Computed values

Sr2Ag(PO4)2 (C2/m) (at 300 kelvin) was studied in DFT-r2SCAN, where its frequency below which heat is carried in 100 nm grains (50%) equals 64 cm-1 and its frequency below which heat is carried in 100 nm grains (90%) equals 214 cm-1.
intermetallic TaRu5Al4 (P4/mmm) was studied in DFT (LDA), where its density of states within about 0.2 eV of the Fermi level equals 0.600 states/eV per atom.